Calculated properties

formula; space group; theory; g(EF) [per eV per atom]
InGa2; Cmmm; r²SCAN; 0.39
LaIrSi; No. 194; r²SCAN; 0.74
Sc2MgRh2; No. 127; r²SCAN; 0.35
Nb3In; No. 123; r²SCAN; 0.54
Ti10CuSn6; No. 162; r²SCAN; 0.69
Hf3PtAl3Si2; No. 189; r²SCAN; 0.71
Zr3Ru2Zn; No. 123; r²SCAN; 0.23
YPd5Ga7; No. 44; r²SCAN; 0.33
Ru3Rh; No. 59; r²SCAN; 0.88
La7BiBr12; No. 166; r2SCAN+rVV10; 0.25
La2Pd12Sb7; No. 147; r²SCAN; 0.33
YMg2Ir; No. 63; r²SCAN; 0.56
CuAuSb; No. 129; r²SCAN; 0.39
Y2Au5Ga3; No. 36; r²SCAN; 0.41
Y2Cu4AuGa3; No. 115; r²SCAN; 0.54
Pt5CuAg2; No. 139; r²SCAN; 0.79
Ca2Cu7Zn3; No. 10; r²SCAN; 0.44
Ba2Au5Ga3; No. 72; r²SCAN; 0.50
La2AuGa10; No. 139; r²SCAN; 0.25
Ni4Pd4Cu5; No. 87; r²SCAN; 0.70
ordered Ta2.5Nb0.5Rh; No. 115; r²SCAN; 0.40
YPd6Ga4; No. 187; r²SCAN; 0.50
Rh2Ga; I4/mmm; r²SCAN; 1.19
L10 AgAu; -; r²SCAN; 0.26
Ru6ZnAl5; No. 71; r²SCAN; 0.87
LaRu2Ga5; No. 71; r²SCAN; 0.45
Pd3AuSn; No. 63; r²SCAN; 0.35
Ba3Ga2GeSi; No. 44; r²SCAN; 0.34
Zr3TaRu4; No. 47; r²SCAN; 0.48
CaNiCN; No. 129; r²SCAN; 0.30
Zr4NbZn5; P4/mmm; r²SCAN; 0.28
Nb3BAs; No. 63; r²SCAN; 0.47